FeNiPd (space group I4mm) by r2SCAN meta-GGA => cell volume V (6 atoms) 75.66 Å³
wurtzite CdO (space group P63mc) by r2SCAN meta-GGA => cell volume V 65.00 Å³, number of formula units Z 2
NbW3 (space group Cmmm) by DFT (PBEsol) => cell volume V 128.7 Å³, number of formula units Z 2
TiCrSi2 (space group Cmce) by r2SCAN meta-GGA => cell volume V (Z = 24) 1292 Å³
Th5GeSe4 (space group I4/m) by r2SCAN meta-GGA => cell volume V 534.2 Å³, number of formula units Z 2
Ag2Cu3 (space group C2/m) by DFT (PBEsol) => cell volume V 135.5 Å³, number of formula units Z 2, volume per atom 13.55 Å³
InGa3Al2Sb6 (space group Cm) by MACE-MPA-0 (machine-learned potential) => cell volume V 740.0 Å³, number of formula units Z 2
Mg2ZnTe3O12 (space group C2/m) by HSE06 hybrid DFT => cell volume V (Z = 4) 841.0 Å³, volume per atom 11.68 Å³
AgGaO2 (space group P3m1) by MACE-MPA-0 (machine-learned potential) => cell volume V (4 atoms) 55.41 Å³
ScAlSn (space group Cmcm) by HSE06 hybrid DFT => cell volume V (Z = 4) 254.6 Å³, volume per atom 21.21 Å³
SrZrSe3 (space group P63/mmc) by DFT (PBEsol) => cell volume V (10 atoms) 262.9 Å³
α-Co (space group P63/mmc) by vdW-DF2 => cell volume V 23.30 Å³, number of atoms in the cell 2
ScCoGe (space group P4/nmm) by r2SCAN meta-GGA => cell volume V (6 atoms) 95.70 Å³, volume per atom 15.95 Å³
Ti2WMoC4 (space group P2/m) by PET-MAD-S 1.6 (machine-learned potential) => cell volume V 81.68 Å³, number of formula units Z 1, volume per atom 10.21 Å³
SrGa2As2 (space group P2/m) by r2SCAN meta-GGA => cell volume V 487.6 Å³, number of atoms in the cell 20
GaAl2BP4 (space group P3m1) by r2SCAN-L => cell volume V 145.6 Å³, number of formula units Z 1
PtNiCu3 (space group Imm2) by r2SCAN+rVV10 => cell volume V (Z = 2) 119.7 Å³
Ba2CoAgC (space group P4/mmm) by MACE-MPA-0 (machine-learned potential) => cell volume V 128.1 Å³, number of atoms in the cell 5
InGaP2 (space group P3m1) by PBE+D3(BJ) => cell volume V 186.2 Å³, number of atoms in the cell 8
PtCuAgIn (space group F-43m) by r2SCAN meta-GGA => cell volume V (Z = 4) 257.6 Å³
Cs4RbReO6 (space group C2/m) by r2SCAN meta-GGA => cell volume V (Z = 2) 512.9 Å³
Y2S2Se (space group Immm) by PET-OMat-S (machine-learned potential) => cell volume V (10 atoms) 278.3 Å³
MgZn2 (space group C2/c) by DFT (PBEsol) => cell volume V 193.4 Å³, number of formula units Z 4
BaSr3Cu2Si4O14 (space group Cm) by r2SCAN meta-GGA => cell volume V (48 atoms) 681.8 Å³
Cd3SCl4 (space group P3m1) by r2SCAN+D4 => cell volume V (Z = 1) 191.0 Å³, volume per atom 23.88 Å³
CoWP2 (space group P63/mmc) by DFT-LDA => cell volume V 101.6 Å³, number of formula units Z 2
MnS2 (space group P63mc) by DFT-LDA => cell volume V (6 atoms) 92.32 Å³
SrIrGe2 (space group R-3m) by optB86b-vdW+U => cell volume V (hexagonal axes) 254.6 Å³, number of formula units Z 3
InNO4 (space group P3221) by SevenNet-0 (machine-learned potential) => cell volume V (18 atoms) 199.9 Å³
WSi3O8 (space group Immm) by DFT (PBEsol) => cell volume V (24 atoms) 209.8 Å³, volume per atom 8.742 Å³
ZrRhAg2 (space group I4/mmm) by DFT (PBEsol) => cell volume V 132.2 Å³, number of atoms in the cell 8, volume per atom 16.52 Å³
Ge2SeTe (space group Cm) by rev-vdW-DF2 => cell volume V 207.5 Å³, number of formula units Z 2, volume per atom 25.93 Å³